Computed values

## Sn3CoY2 (Cm, #8)
DFT-r2SCAN results
DOS at E_F with SOC: 0.51 per eV per atom

## HfV4In (F-43m)
DFT-r2SCAN results
DOS at E_F with SOC: 0.87 per eV per atom

## Ir3U2Si5 (Ibam, #72)
DFT-r2SCAN results
DOS at E_F with SOC: 0.64 per eV per atom

## Sn3Pd12Zr (P4/mmm, #123)
DFT-r2SCAN results
DOS at E_F with SOC: 0.24 per eV per atom